Computed values

compound & symmetry & case & theory & remark & result \\
\hline
CrGeF6 & R-3 & - & PBEsol+DMFT & - & maximum long-time d-shell magnetic moment in the paramagnetic phase 3.877 μB; largest instantaneous d-electron local moment 3.908 μB \\
Ti5Bi4 & I4/m, no. 87 & - & DFT-r2SCAN & - & maximum magnetic moment on an individual atom 1.13 μB; Js 0.30 T; modulus of the electron spin polarization P(EF) 6 %; lowest energy among non-FM spin configurations, referenced to FM 7 meV per magnetic atom \\
Ca2MgS3 & P-3m1, no. 164 & - & DFT-r2SCAN & - & elastic stiffness coefficient c13 39.49 GPa; elastic stiffness coefficient c33 124.0 GPa; elastic stiffness coefficient c44 47.87 GPa; Voigt-Reuss-Hill Poisson ratio ν_VRH 0.233; vL (polycrystal) 6.913 km s⁻¹; polycrystalline transverse sound velocity 4.079 km s⁻¹ \\
LaZn3As3 & P63/m, no. 176 & - & r2SCAN+rVV10 & - & formation energy relative to the convex hull 64 meV/atom; cohesive energy per atom 3.29 eV/atom; volumetric mass density 5.43 g/cm^3 \\
Sr2PdRhO6 & C2/m & - & r2SCAN+SOC & - & magnetic anisotropy constant K 1.19 MJ/m³; magneto-crystalline anisotropy energy E_MCA 0.91 meV per magnetic atom \\
melt-quenched amorphous Ge0.23Sb0.12Te0.56Se0.09 & - & - & r2SCAN with HSE06's shift & a learned potential made the glass & n(1550 nm) 4.259 \\
RhPd2Al3 & P4/mmm, no. 123 & - & DFT-r2SCAN & - & imaginary part of the interband dielectric function at 0.5 eV 44; imaginary part of the interband dielectric function at 0.75 eV 47; imaginary part of the interband dielectric function at 1 eV 26; imaginary part of the interband dielectric function at 1.25 eV 11; imaginary part of the interband dielectric function at 1.5 eV 6.7; imaginary part of the interband dielectric function at 2 eV 5.5 \\
Ti2MoPd & P4/mmm, no. 123 & - & EAM (force field) & - & bulk modulus B0 158 GPa \\
BiFeTaO6 & P42nm, no. 102 & - & r2SCAN+U & has imaginary modes; may be too low, without LO-TO splitting & maximum phonon frequency 780 cm-1 \\
alpha-ThSi2-type CaSi2 & - & - & DFT-r2SCAN & - & Si 3p electron count per atom (filled states) 3.3; occupied Si 3p band center relative to the Fermi level -3.75 eV \\
RuAs2(010) (Pnnm)/BeO(10-10) (P63mc) & - & - & r2SCAN+rVV10 with HSE06 band edges & - & valence-band offset (RuAs2 minus BeO) 2.61 eV; conduction-band offset (RuAs2 minus BeO) -5.99 eV \\
La5Se5S & C2/m, no. 12 & - & r2SCAN+rVV10 & - & real relative permittivity (n² − k²) at 633 nm 2.6; Im(ε) at 633 nm 1.5 \\
C4H6O2S2 & P-1, no. 2 & - & r2SCAN+rVV10 & - & formation energy relative to the convex hull 133 meV/atom; cohesive energy per atom 4.42 eV/atom; volumetric mass density 1.72 g/cm^3 \\
Hg2(SH)SCl & P21/m & (001) surface & HSE06, as a correction to r2SCAN+rVV10 & - & HSE06 ionization potential of the most stable surface 6.02 eV; surface HSE06 electron affinity 4.36 eV \\
a-Fe0.72Co0.14B0.14 & - & - & DFT-r2SCAN & a learned potential made the glass & specific mass 7.58 g/cm^3 \\
In impurity on the Si site at the interface between C54-phase TiSi2(311) and Si(111) & - & 0.43 × 10¹⁴ atoms per square centimeter & DFT-r2SCAN & the contact is strongly strained; the reference site may not be converged; an idealized interface; this method failed its lab check & segregation energy from bulk Si -1.39 eV; segregation energy from bulk C54-TiSi2 -1.23 eV \\